MgZn₃Se₄ in I4̄2m | perturbation theory (r2SCAN) | electronic permittivity, as AMSET was given it: 5.8
HgZnSeS in R3m | perturbation theory (r2SCAN) | electronic permittivity, as AMSET was given it: 7.9